Computed values

* FeCo3Al2 (P-3m1): r2SCAN+rVV10 density 7.07 g/cm³, energy above competing phases 26 meV/atom, cohesive energy 4.98 eV/atom, states at Fermi level 0.32 per eV per atom
* YCu2Sb2 (P4/nmm): r2SCAN+rVV10 density 7.37 g/cm³, energy above competing phases 215 meV/atom, cohesive energy 4.00 eV/atom, states at Fermi level 0.24 per eV per atom
* rock-salt CaO (Fm-3m): r2SCAN meta-GGA density 3.38 g/cm³, energy above competing phases -965 meV/atom, cohesive energy 5.68 eV/atom; vs observed: density = 3.25 g/cm³ (298 K), cohesive energy = 5.5 eV per atom (cubic, atomization enthalpy at 298 K, thermochemical cycle)
* CuMgS3 (C2/c): r2SCAN meta-GGA density 3.16 g/cm³, energy above competing phases 283 meV/atom, cohesive energy 3.40 eV/atom